| crystal | space group | functional | small-sphere absorption in water over the 400–700 nm range [μm²/μm³] | small-sphere absorption in water over the 700–1350 nm range [μm²/μm³] |
|---|---|---|---|---|
| SnZrMg14 | Amm2, No. 38 | DFT (r2SCAN) | 10 | 2.5 |
| Sr2GaGe3 | Cm | DFT (r2SCAN) | 9.3 | 6.7 |
| PdSr3Ba | Pm-3m, No. 221 | DFT (r2SCAN) | 46 | 9.9 |
| CaRhP | I41md | DFT (r2SCAN) | 21 | 7.9 |
| Zn8Cu2Pt | Imm2, No. 44 | DFT (r2SCAN) | 14 | 3.2 |
| In7Mg5Sr | Imm2, No. 44 | DFT (r2SCAN) | 8.2 | 2.6 |
| Cu8Ge | I4/mmm, No. 139 | DFT (r2SCAN) | 24 | 1.7 |
| Zr2ZnP | Amm2 | DFT (r2SCAN) | 14 | 5.9 |
| Ta5HfC4 | C2/m, No. 12 | DFT (r2SCAN) | 13 | 4.7 |
| Ca2NiAl4Si2 | I4/mmm | DFT (r2SCAN) | 8.8 | 4.1 |
| Pd2Mg9Y3 | Immm, No. 71 | DFT (r2SCAN) | 25 | 5.0 |
| In2PdTi | P4/mmm, No. 123 | DFT (r2SCAN) | 14 | 5.9 |
| CuBa3 | P4/mmm, No. 123 | DFT (r2SCAN) | 36 | 9.9 |
| Mn2FeAl3 | P4/mmm | DFT (r2SCAN) | 18 | 5.0 |
| Sc2Rh3In | P-3m1 | DFT (r2SCAN) | 18 | 5.4 |
| Al2Zr5Te2 | Cmce, No. 64 | DFT (r2SCAN) | 17 | 6.1 |
| Sn2Ru2YLa | Cm, No. 8 | DFT (r2SCAN) | 15 | 5.0 |
| Al2Zn6Ba | P4/mmm, No. 123 | DFT (r2SCAN) | 9.4 | 3.4 |
| YGaSn | P3m1 | DFT (r2SCAN) | 10 | 4.2 |
| PtCo3 | C2/m, No. 12 | DFT (r2SCAN) | 13 | 3.4 |
| Ba3Au4Sn4 | Immm | DFT (r2SCAN) | 26 | 6.7 |
| Ga2V4N | I4_1/amd, No. 141 | DFT (r2SCAN) | 14 | 4.4 |
| AlCuPtPd | Pmmm, No. 47 | DFT (r2SCAN) | 17 | 3.9 |
| SnCdLu | I4/mmm, No. 139 | DFT (r2SCAN) | 12 | 6.0 |